When Y2Fe15Al2 (space group R-3m) is calculated with r²SCAN, the energy above the ground-state hull is 60 meV per atom, the cohesive energy Ec is 4.54 eV/atom, the electronic density of states at the Fermi level N(EF) is 0.61 per eV per atom, the Sommerfeld constant without mass enhancement is 27.2 mJ/(mol K²) and the density is 6.67 g cm⁻³.
We ran r²SCAN on Al3IrLa3Si2 (space group P-62m) and found that its energy above the ground-state hull is 46 meV per atom, its cohesive energy Ec is 5.13 eV/atom, its electronic density of states at the Fermi level N(EF) is 0.30 per eV per atom, its Sommerfeld constant without mass enhancement is 6.30 mJ/(mol K²), its density is 6.21 g cm⁻³ and its heat of formation with spin-orbit effects included is -0.791 eV/atom.